{"formula": "amorphous Al66Si24Ta10 oxide", "xc": "HSE06", "remark": "a learned potential made the glass", "calculated band gap Eg including band-tail states [eV]": 5.315}
{"formula": "Si₀.₆₇Al₀.₂₂Sr₀.₁₁O₁.₇₈ glass", "xc": "HSE06", "remark": "a learned potential made the glass", "calculated band gap Eg including band-tail states [eV]": 5.69}
{"formula": "Sr₀.₄₈Si₀.₄₃Y₀.₀₉OxNy glass (N/(N+O) = 0.2)", "xc": "r²SCAN", "remark": "a learned potential made the glass", "calculated band gap Eg including band-tail states [eV]": 3.108}
{"formula": "amorphous Si52La48 oxide", "xc": "HSE06", "remark": "a learned potential made the glass", "calculated band gap Eg including band-tail states [eV]": 5.660}